First-principles data

[r2SCAN+rVV10] Pb3GeSe4 (space group Pm-3m): total magnetic moment per formula unit = 0.00 μB
[r2SCAN+U] CrF4 (space group I4_1md): total magnetic moment per formula unit = 0.00 μB
[HISS] Fe2Ir (space group C2/m): total magnetic moment per formula unit = 7.21 μB
[r2SCAN+rVV10] Be2Ge2SbP3 (space group C2): total magnetic moment per formula unit = 0.00 μB
[hybrid DFT (HSE06)] TiGeSiO6 (space group P1): total magnetic moment per formula unit = 0.00 μB
[PBE+U] La2VCrO6 (space group P2_1/c): total magnetic moment per formula unit = 1.0 μB
[r2SCANh] Ni9MnTi6O24 (space group R3) (remark: the magnetic order is undecided): total magnetic moment per formula unit = 9.00 μB
[PBEsol+SOC] GdFe2Si2 (space group I4/mmm): total magnetic moment per formula unit = 6.94 μB
[WC] MnCoPdNi (space group Pmmm) (remark: another spin order may be lower): total magnetic moment per formula unit = 5.90 μB
[DFT (r2SCAN)] Ti4Au2C2N (space group P-3m1): total magnetic moment per formula unit = 0.00 μB
[DFT-PBEsol] Cr3Al (space group Fm-3m) (remark: doubtful): total magnetic moment per formula unit = 2.81 μB
[DFT-PBE] K2NiZrO4 (space group F-43m) (remark: another spin order may be lower): total magnetic moment per formula unit = 2.09 μB
[hybrid DFT (HSE06)] GdCoC2 (space group Cc) (remark: another spin order may be lower): total magnetic moment per formula unit = 6.99 μB
[DFT (r2SCAN)] Mg3CrAu12 (space group P4/mmm): total magnetic moment per formula unit = 4.49 μB
[r2SCAN+U] Na2Mn2Cl7 (space group C2/m): total magnetic moment per formula unit = 9.00 μB
[DFT (r2SCAN)] V4Co2N (space group Fd-3m): total magnetic moment per formula unit = 3.38 μB
[r2SCAN+U] LiBi7Ni3SeO24 (space group P2) (remark: the magnetic order is undecided): total magnetic moment per formula unit = 0.00 μB
[DFT-PBEsol] Fe5Ga (space group C2/m): total magnetic moment per formula unit = 10.88 μB
[DFT-PBE] Mn2Ag4GaPb (space group R-3m) (remark: another spin order may be lower): total magnetic moment per formula unit = 8.37 μB
[DFT (r2SCAN)] Nb3O5 (space group Cc): total magnetic moment per formula unit = 0.00 μB
[DFT (r2SCAN)] CuSc2O4 (space group C2/c): total magnetic moment per formula unit = 0.00 μB
[r2SCAN-L] CaMn2NP (space group Cmcm) (remark: other calculations of this phase find no net moment): total magnetic moment per formula unit = 2.47 μB
[r2SCAN+U] AgNiMn3O8 (space group R-3m): total magnetic moment per formula unit = 10.00 μB
[hybrid DFT (HSE06)] Zn6SiO8 (space group I-42m): total magnetic moment per formula unit = 0.00 μB
[DFT (r2SCAN)] Ca2LuSbO6 (space group P2_1/c): total magnetic moment per formula unit = 0.00 μB
[DFT (r2SCAN)] CuInSe2 (space group P3m1): total magnetic moment per formula unit = 0.00 μB
[DFT-PBEsol] V6Mn4CoPd (space group I4/mmm) (remark: another spin order may be lower): total magnetic moment per formula unit = 1.07 μB
[HSE03] WTiS3Te (space group P3m1): total magnetic moment per formula unit = 0.08 μB
[DFT (r2SCAN)] Co4AlIn2Ge (space group Pmmm) (remark: another spin order may be lower): total magnetic moment per formula unit = 2.80 μB
[LAK] tetragonal Cr5Si3 (remark: in its own antiferromagnetic order): total magnetic moment per formula unit = 0.00 μB
[DFT-PBE] KIF4 (space group Pm-3m): total magnetic moment per formula unit = 0.00 μB
[DFT-PBEsol] Ta2Mn3Al (space group P4/mmm) (remark: another spin order may be lower): total magnetic moment per formula unit = 1.68 μB